Computed values

compound & symmetry & case & method & remark & result \\
\hline
Cu$_2$MoO$_4$ & Fddd & H interstitial defect ($\mathrm{H_{i}}$) & r2SCAN with HSE06 band edges & - & zero-phonon line for electron capture in charge state 0 1.40 eV; Franck–Condon shift for electron capture at charge 0 0.45 eV; mean energy of the phonons coupled to electron capture by a center of charge 0 42 meV; classical barrier height E$_b$ for radiationless electron capture at defect charge 0 0.51 eV; luminescence band maximum for radiative capture of an electron by the defect with charge 0 0.95 eV; FWHM at 300 K of the luminescence from electron capture by a centre of charge 0 0.39 eV \\
Y$_2$AlSn$_2$ & Immm & - & DFT (r2SCAN) & - & DOS at the Fermi level 0.49 per eV per atom \\
NiAs-type VP & P63/mmc & (10-11) surface, ending in half a plane of V over P & DFT (r2SCAN) & - & surface energy 2.02 J m⁻² \\
Sc2(SO3)3 & P63/m & - & DFT (r2SCAN) & - & E$_f$ -2.17 eV per atom \\
InGaZnO4 & P2/m & vacancy of In next to interstitial H, an ordered alloy & PBE0 & the host may rearrange around v_In–H_i(+1); the host may rearrange around v_In(0) & pairing energy (positive means attraction) for $\mathrm{Vac_{In}}^{0}$ + $\mathrm{H_{i}}^{+}$ → ($\mathrm{Vac_{In}}$–$\mathrm{H_{i}}$)$^{+}$ 1.64 eV \\
tetragonal double perovskite Sr$_2$GaSbO$_6$ & - & antisite Ga on the Sr sublattice ($\mathrm{Ga_{Sr}}$) & r2SCAN with HSE06 band edges & further charges may be stable & number of unpaired electrons in the +1 charge state 0.00; number of unpaired electrons in the 0 charge state 1 \\
scheelite-type KTcO4 & I41/a & - & DFT (r2SCAN) & - & bulk modulus B 25 GPa \\
Sc$_3$Pd$_2$Ag$_3$ & P$\bar{6}$2m & - & DFT (r2SCAN) & metallic, and in good metals electrons carry most of the heat & Pugh's ratio B/G 2.75; longitudinal sound velocity 4.40 km s⁻¹; transverse sound velocity 2.18 km s⁻¹; average acoustic velocity 2.44 km s⁻¹; characteristic Debye temperature Θ 274 K; amorphous limit of the lattice thermal conductivity 0.69 W/(m K) \\
PbH3SBr3 & Cm & - & r2SCAN+rVV10 & - & energy above the convex hull 20 meV/atom; cohesive energy (E$_{coh}$) 2.74 eV per atom; density 4.37 g/cm^3; SOC-corrected formation energy -0.497 eV per atom \\
trigonal La$_2$O$_3$(0001) deposited on La$_2$SiO$_5$(100) & - & - & r2SCAN+rVV10 with HSE06 band edges & - & valence band offset E$_v$(film) − E$_v$(substrate) 0.734 eV; conduction band offset E$_c$(film) − E$_c$(substrate) -0.234 eV \\
Sr$_6$RhIr & Amm2 & - & r2SCAN+rVV10 & - & interlayer spacing in the crystal 6.87 Å; closest atomic contact between neighboring layers 4.32 Å \\
ordered Mg$_{0.25}$Hg$_{0.25}$Zn$_{0.5}$S & I$\bar{4}$2m & - & hybrid DFT (HSE06) & - & calculated widest DOS gap near the Fermi level E$_F$ 2.672 eV; calculated occupied-unoccupied gap 2.672 eV \\